DFT results

Within r2SCAN with HSE06 band edges, the point defect O_i in Ba2WO3F4 in Cc is found to have a (+1/+2) CTL above the VBM of 1.12 eV, a (+1/+2) CTL below the CBM of 4.17 eV, a (0/+1) CTL above the VBM of 1.55 eV, a (0/+1) CTL below the CBM of 3.75 eV, a (-2/0) CTL above the VBM of 3.59 eV and a (-2/0) CTL below the CBM of 1.70 eV.

The point defect N_Mo in Mg3MoN4 in Pmn2_1 was studied in r2SCAN with HSE06 band edges, where its (+2/+3) CTL above the VBM equals 1.09 eV, its (+2/+3) CTL below the CBM equals 3.16 eV, its (-1/0) CTL above the VBM equals 2.54 eV and its (-1/0) CTL below the CBM equals 1.71 eV.